Mg₂Zn₃SeS₄ [I-4m2], nitrogen substitutional on sulfur, Wyckoff position 4f (0, 0.5, 0.64) | r²SCAN with HSE06 band edges | number of singly occupied orbitals in the +2 charge state: 1 | number of singly occupied orbitals in the +1 charge state: 0.00 | number of singly occupied orbitals in the 0 charge state: 1 | number of singly occupied orbitals in the -1 charge state: 0.00